When maricite-type AgMgVO$_4$ is calculated with r²SCAN, the highest polar longitudinal frequency is 925 cm-1.